Mn₂PdTe₄ (C2/m) was studied in r²SCAN, where its bulk modulus K equals 55 GPa.
Within r²SCAN, ScTiN2 (R-3m) is found to have a bulk modulus K of 254 GPa.
Within GGA-PBEsol, In₄AlP₄Sb (Imm2) is found to have a bulk modulus K of 64 GPa.
VNi₁₂Ge₃ (P4/mmm) was studied in r²SCAN, where its bulk modulus K equals 220 GPa.
Cs₂NiFeO₄ (C2) was studied in r²SCAN+U, where its bulk modulus K equals 65 GPa.
Within r²SCAN+rVV10, Ca(BC4N4)2·3H2O (P-1) is found to have a bulk modulus K of 8 GPa.
Experimentally, WSe2 (P63/mmc) has a bulk modulus of 72 GPa. 3R-WSe₂ (R3m) was studied in r²SCAN+rVV10, where its bulk modulus K equals 52 GPa.
HfTiAs₂Te₂ (Imm2) was studied in r²SCAN, where its bulk modulus K equals 86 GPa.
Within r²SCAN, Er₃ZrN₄ (Cmmm) is found to have a bulk modulus K of 205 GPa.
Within r²SCAN, MgPdIn (I4mm) is found to have a bulk modulus K of 89 GPa.
Within r²SCAN, NbV₅Sb₂ (P4̄m2) is found to have a bulk modulus K of 183 GPa.
Within GGA-PBEsol, SrZnBi₂ (I4/mmm) is found to have a bulk modulus K of 37 GPa.
Pt7BiSb2 (I4/mmm) was studied in r²SCAN, where its bulk modulus K equals 173 GPa.
Ti₂CrIn (P4/mmm) was studied in r²SCAN, where its bulk modulus K equals 122 GPa.
Within r²SCAN, ThPt₂ (I4/mmm) is found to have a bulk modulus K of 159 GPa.
Within r²SCAN, La3RhIn3Ge2 (P-62m) is found to have a bulk modulus K of 74 GPa.